Simulation summary

[HSE06] monoclinic LiTlMoO4 (Cm): calculated least direct gap = 5.06 eV, calculated band gap with spin-orbit coupling = 4.57 eV, calculated least direct gap with spin-orbit coupling = 4.99 eV
[HSE06] triclinic Cs2KV3F12 (P-1): calculated least direct gap = 3.33 eV
[HSE06] orthorhombic RaSn2Se5 (Pbam): calculated least direct gap = 0.86 eV, calculated band gap with spin-orbit coupling = 0.59 eV
[HSE06] Ta3NbS6 (P6322): calculated least direct gap = 0.65 eV
[HSE06] green phase BaTm2CuO5 (remark: 4f levels left out): calculated least direct gap = 3.76 eV
[r²SCAN] monoclinic Sr2AgF7 (C2/c): calculated least direct gap = 1.40 eV
[HSE06] trigonal W2MoTe4Se2 (P3m1): calculated least direct gap = 0.41 eV, calculated band gap with spin-orbit coupling = 0.12 eV, calculated least direct gap with spin-orbit coupling = 0.12 eV
[HSE06] NiCo4VS8 (R3m): calculated least direct gap = 0.64 eV
[HSE06] Rb2V3O8 (P4bm): calculated least direct gap = 3.03 eV
[HSE06] trigonal W4Sb2Se11 (P3): calculated least direct gap = 1.88 eV, calculated band gap with spin-orbit coupling = 1.47 eV
[HSE06] monoclinic Ba2PdRhO6 (C2/m): calculated least direct gap = 0.79 eV
[HSE06] cubic Hg3OCl4 (P2_13): calculated least direct gap = 2.99 eV, calculated band gap with spin-orbit coupling = 2.70 eV, calculated least direct gap with spin-orbit coupling = 2.89 eV
[HSE06] rhombohedral Co2CrRh3S8 (R-3m): calculated least direct gap = 1.47 eV
[HSE06] orthorhombic Sr3SnI2 (Fddd): calculated least direct gap = 0.83 eV
[HSE06] zinc-blende GeSi (F-43m): calculated least direct gap = 2.54 eV, calculated band gap with spin-orbit coupling = 1.03 eV; vs observed: Si0.5Ge0.5 (alloy, amorphous): optical gap 1.45 eV (film, hydrogenated a-Si,Ge:H, about 50 at.% Ge, glow discharge, Tauc plot)
[HSE06] W3Te2Se2S2 (P3m1): calculated least direct gap = 0.26 eV, calculated band gap with spin-orbit coupling = 0.00 eV